Computed values

With DFT-PBEsol, we obtain for Ge3Si2Sn in Imm2, orthorhombic a cell volume V of 280.7 Å³, a number of formula units Z of 2 and a volume per atom of 23.39 Å³.
With DFT-PBEsol, we obtain for Ge4Hf3La4Zr in C2/m, monoclinic a cell volume V of 579.7 Å³ and a number of formula units Z of 2.
With r2SCAN+rVV10, we obtain for AgPd2Te6 in R-3, rhombohedral a cell volume V (hexagonal axes, Z = 3) of 676.1 Å³.
Calculations on LaCuOTe in P4/nmm with rev-vdW-DF2 yield a cell volume V (8 atoms) of 161.6 Å³ and a volume per atom of 20.20 Å³.
Calculations on BaGa2O4 in P63 with DFT-r2SCAN yield a cell volume V of 879.2 Å³, a number of atoms in the cell of 56 and a volume per atom of 15.70 Å³.
Calculations on AlAu6In3 in P21/m, monoclinic with DFT-r2SCAN yield a cell volume V of 399.6 Å³, a number of atoms in the cell of 20 and a volume per atom of 19.98 Å³.
Calculations on CoLa2MgO6 in R-3, rhombohedral with DFT-r2SCAN yield a cell volume V (hexagonal axes, 30 atoms) of 341.5 Å³.
Calculations on ferrous telluride in Fm-3m, cubic with DFT-PBEsol (remark: not the ground state; doubtful) yield a cell volume V of 155.7 Å³ and a number of formula units Z of 4.